First-principles data

r2SCAN+rVV10 run on monoclinic In2Se2S in #12, electron self-trapping (remark: The perfect crystal gains by a distortion that a defect or a carrier set off in another calculation, so it is probably unstable at 0 K, and these numbers are for the undistorted form; no self-trapped carrier was found) finished: EST = 0.00 eV